La6In2AlGe in No. 22; SevenNet-0 (machine-learned potential); conventional cell volume (Z = 4): 1245 Å³
Ba2OTe in R-3m; DFT-PBE; unit cell volume (hexagonal axes): 380.9 Å³; number of atoms in the cell: 12
NaAu3TiS4 in No. 215; DFT-r2SCAN; unit cell volume: 210.3 Å³; number of formula units Z: 1; volume per atom: 23.37 Å³
CoPdSi4 in No. 123; LAK; volume of the conventional unit cell: 85.85 Å³; number of atoms in the cell: 6
C4Cl6Ge2O4Ru in No. 14; r2SCAN+D3(BJ); volume of the conventional unit cell (34 atoms): 737.5 Å³
InGeSb in No. 143; r2SCAN+rVV10; unit cell volume (72 atoms): 2196 Å³
Mg2InSbO6 in No. 146; DFT-r2SCAN; volume of the conventional unit cell (hexagonal axes): 335.7 Å³; number of atoms in the cell: 30; volume per atom: 11.19 Å³
UIrPtSi2 in P4/nmm; DFT-r2SCAN; unit cell volume (Z = 2): 172.2 Å³
Nb7MoC4 in No. 156; DFT-PBEsol; unit cell volume (12 atoms): 163.3 Å³
delafossite CuAlO2 in No. 166; SevenNet-0 (machine-learned potential); volume of the unit cell (hexagonal axes): 122.7 Å³; number of atoms in the cell: 12
Li6Pt7Al16 in No. 225; DFT-PBEsol; conventional cell volume: 1803 Å³; number of formula units Z: 4; volume per atom: 15.54 Å³
MnS in No. 225; CHGNet 0.3.0 (machine-learned potential) (remark: not the ground state); unit-cell volume: 136.4 Å³; number of atoms in the cell: 8
Ta6SnPb in F4132; SevenNet-0 (machine-learned potential); unit cell volume (64 atoms): 1226 Å³
CrSb2 in Pnnm; PBE+U; cell volume (6 atoms): 152.0 Å³
Ca2CoTeO6 in No. 14; r2SCAN+U; cell volume (20 atoms): 235.8 Å³
Sc2CaSnO6 in No. 146; SevenNet-0 (machine-learned potential); cell volume (hexagonal axes, Z = 3): 384.3 Å³; volume per atom: 12.81 Å³
Zr6AlO in R-3; DFT-PBEsol; unit cell volume (hexagonal axes, 24 atoms): 459.5 Å³
SiO2 in P6322; non-SCC DFTB (tight binding); cell volume: 176.8 Å³; number of atoms in the cell: 12
BiAu3I6 in No. 149; r2SCAN+rVV10; volume of the conventional unit cell (Z = 1): 370.4 Å³
YScN2 in No. 12; DFT-r2SCAN; unit cell volume (24 atoms): 314.0 Å³; volume per atom: 13.09 Å³
Cd2Ag3 in Immm; AM05; conventional cell volume (10 atoms): 178.6 Å³; volume per atom: 17.86 Å³
Mn2AlSn3Si3 in No. 63; DFT-r2SCAN; volume of the conventional unit cell (Z = 4): 644.4 Å³
Tl3Pb2PaS6 in No. 12; r2SCAN+rVV10; unit-cell volume: 659.5 Å³; number of formula units Z: 2
Ga2NSb in No. 160; PET-MAD-S 1.6 (machine-learned potential); cell volume (hexagonal axes): 229.9 Å³; number of atoms in the cell: 12; volume per atom: 19.16 Å³
BaPdAgZn in No. 160; r2SCAN+D3(BJ)-ATM; conventional cell volume (hexagonal axes, Z = 3): 293.1 Å³
romarchite (SnO); DFT (LDA); unit cell volume (4 atoms): 66.64 Å³
La3NiGa3 in No. 12; DFT-r2SCAN; conventional cell volume: 691.0 Å³; number of atoms in the cell: 28
NH4NaLi2Lu3Be2F17 in No. 159; DFT-r2SCAN; unit-cell volume (60 atoms): 649.2 Å³
1T-SnSe2 in P-3m1; optB88-vdW; cell volume (Z = 1): 82.17 Å³
RuNi in No. 123; DFT (LDA); unit cell volume: 23.27 Å³; number of formula units Z: 1
ordered Cd0.6Zn0.4Se0.4Te0.6 in No. 160; MACE-MPA-0 (machine-learned potential); unit cell volume (hexagonal axes, 30 atoms): 939.0 Å³
TiNbC2 in No. 12; DFT-r2SCAN; cell volume (Z = 4): 171.5 Å³